Calculated properties

With DD-RSH-CAM, we obtain for aluminum replacing beryllium (AlBe) in BeZnGe2As4 (I-4) a (+/0) level relative to the valence band maximum of 1.32 eV and a (+/0) level's depth below the conduction band minimum of 0.02 eV.
With r²SCAN+rVV10, we obtain for amorphous In–Sn–Mg–O (22.6 at.% In, 10.9 at.% Sn, 5.4 at.% Mg and 61.1 at.% O) (remark: a learned potential made the glass) a material density of 6.470 g/cm^3, an elastic modulus of 111.859 GPa, a mean cation coordination number of 5.621, an average bond length d_avg of 2.121 Å and a formation energy E_f of -1.904 eV atom⁻¹.
With HSE06 with spin–orbit coupling, we obtain for GaAs0.0625Sb0.9375/InAs0.75Sb0.25 on GaSb(001) a conduction band lineup (InAs0.75Sb0.25 measured from GaAs0.0625Sb0.9375) of -0.725 eV, a valence band lineup (GaAs0.0625Sb0.9375 measured from InAs0.75Sb0.25) of 0.284 eV, a calculated energy gap of GaAs0.0625Sb0.9375 of 0.500 eV and a calculated energy gap of InAs0.75Sb0.25 of 0.059 eV.
Calculations on Ca3Ga3Si (C2/m) with r²SCAN yield a λ at the reflectance dip of 540 nm and a reflectance at the dip minimum of 47 %.
Calculations on ScRuIrAl (F-43m) with r²SCAN yield an atomic volume of 15 Å^3/atom.
With r²SCAN, we obtain for Cs9Tl4O3 (I23) a magnetic moment of 0.1 Bohr magnetons per atom.
With r²SCAN, we obtain for the Ba3Y4O9(0001) surface (R32) (Y termination above 3 O, from the bulk band edges) a surface ionization potential of 2.2 eV.
With r²SCAN+U+rVV10, we obtain for MoOBr2 (Immm) an atomic volume of 23 Å^3/atom.
With r²SCAN, we obtain for Zn2Sn2As3N (C2) a shear modulus of elasticity of 40 GPa and a Young's modulus E of 101 GPa.
With r²SCAN, we obtain for Sc2W3O12 (P2/c) a b-axis hole mass m_h,b of 3.9 m₀, a hole effective mass at 26° from [101] of 6.4 m₀ and a m_h* along [10−1] of 16 m₀.
With r²SCAN, we obtain for the Cu3AlS4(1 0 2) surface (I-42m) a surface energy per unit area of 0.6 J m⁻².
With r²SCAN, we obtain for Mn2Ti3S8 (C2/m) a C44 of 44.0 GPa, a C55 of 23.0 GPa, a C66 of 26.8 GPa, a C15 of 22.7 GPa, a C25 of 2.6 GPa and a C35 of 20.0 GPa.